Formula; Symmetry; Theory; Result
Zn₂Sn₂C₃; R3m; DFT (PBEsol); "cell volume (hexagonal axes) 301.0 Å³; number of atoms in the cell 21"
HfRhGa; Pnma; r2SCAN+rVV10; "unit cell volume (12 atoms) 198.0 Å³; volume per atom 16.50 Å³"
Ba2CN2Br2; C2/m; PET-MAD-S 1.6 (machine-learned potential); cell volume V (Z = 2) 374.9 Å³
K₂PtAs₂; Cmcm; r2SCAN+rVV10; unit cell volume (Z = 4) 545.4 Å³
ZnInGaSe2STe; P1; WC; "unit cell volume 184.7 Å³; number of atoms in the cell 7; volume per atom 26.39 Å³"
CaMgLaGa; F-43m; OFR2; volume of the conventional unit cell (16 atoms) 430.8 Å³
wurtzite InN; -; DFT-LDA; "cell volume V 60.11 Å³; number of atoms in the cell 4; volume per atom 15.03 Å³"
Nb₁₂GaSn₃; Pmmm; r2SCAN meta-GGA; "unit cell volume 292.8 Å³; number of atoms in the cell 16"